We ran r²SCAN on tetragonal CoGaSn2Te in P4/mmm and found that its density of electronic states at εF is 0.12 per eV per atom.
When orthorhombic RhTa5 in Cmmm is calculated with r²SCAN, the density of electronic states at εF is 0.65 per eV per atom.
When orthorhombic Pt5W in Cmmm is calculated with r²SCAN, the density of electronic states at εF is 0.83 per eV per atom.
We ran r²SCAN on hexagonal CaPd3Si2 in P6/mmm and found that its density of electronic states at εF is 0.45 per eV per atom.
When RuPdSb6 in C2/m is calculated with r²SCAN+rVV10, the density of electronic states at εF is 0.014 per eV per atom.
We ran r²SCAN on monoclinic Eu2O7V2 in C2/m and found that its density of electronic states at εF is 0.32 per eV per atom.
When orthorhombic Ge3Ir2Sr3 in Cmcm is calculated with r²SCAN, the density of electronic states at εF is 0.49 per eV per atom.
When orthorhombic Cu10Ga34Ta7 in Cmmm is calculated with r²SCAN, the density of electronic states at εF is 0.22 per eV per atom.
When Rh4Zn2InSn in P4/mmm is calculated with r²SCAN, the density of electronic states at εF is 0.16 per eV per atom.
When Y6SiAs2S3 in C2/m is calculated with r²SCAN, the density of electronic states at εF is 0.25 per eV per atom.
We ran r²SCAN on Pd2Pt4Cu in C2/m and found that its density of electronic states at εF is 1.26 per eV per atom.
When monoclinic P2W in C2/m is calculated with r²SCAN, the density of electronic states at εF is 0.25 per eV per atom.
We ran r²SCAN on tetragonal AlMn2Ta in P4/mmm and found that its density of electronic states at εF is 0.44 per eV per atom.
We ran r²SCAN+rVV10 on K2TlBi in Pbcm and found that its density of electronic states at εF is 0.32 per eV per atom.
We ran r²SCAN on Ca2AlGe3 in Pnma and found that its density of electronic states at εF is 0.18 per eV per atom.
When orthorhombic B4CaRh6Y in Pmmm is calculated with r²SCAN, the density of electronic states at εF is 0.36 per eV per atom.
We ran r²SCAN on hexagonal CaPdSn in P-62m and found that its density of electronic states at εF is 0.43 per eV per atom.
When cubic Cr4MgS8 in F-43m is calculated with r²SCAN, the density of electronic states at εF is 0.22 per eV per atom.
When Ba2PtIn in Amm2 is calculated with r²SCAN, the density of electronic states at εF is 0.87 per eV per atom.
We ran r²SCAN on CaFeIrP2 in I-4m2 and found that its density of electronic states at εF is 0.56 per eV per atom.
We ran r²SCAN on Zr3Sb in I-4 and found that its density of electronic states at εF is 0.60 per eV per atom.
We ran r²SCAN on tetragonal AlMg3Pt12 in P4/mmm and found that its density of electronic states at εF is 0.82 per eV per atom.
When orthorhombic Ni2Pd3Zn in Cmmm is calculated with r²SCAN, the density of electronic states at εF is 0.53 per eV per atom.
When orthorhombic CeN4Y3 in Cmmm is calculated with r²SCAN, the density of electronic states at εF is 0.41 per eV per atom.
When monoclinic Pt2Sr5Zn5 in C2/m is calculated with r²SCAN, the density of electronic states at εF is 0.58 per eV per atom.
We ran r²SCAN on tetragonal AgCaSn2 in I4/mmm and found that its density of electronic states at εF is 0.25 per eV per atom.
We ran r²SCAN on tetragonal AgVZr in P4/nmm and found that its density of electronic states at εF is 0.85 per eV per atom.
We ran r²SCAN on monoclinic LiSn in P2/m and found that its density of electronic states at εF is 0.26 per eV per atom.
We ran r²SCAN on tetragonal Ge4La2NiRh3 in P-4m2 and found that its density of electronic states at εF is 0.60 per eV per atom.
When trigonal As2CaNi2 in P-3m1 is calculated with r²SCAN, the density of electronic states at εF is 0.58 per eV per atom.
We ran r²SCAN on orthorhombic B2TaV in Amm2 and found that its density of electronic states at εF is 0.25 per eV per atom.
We ran r²SCAN on trigonal Au7Pd4Pt in P-3m1 and found that its density of electronic states at εF is 0.49 per eV per atom.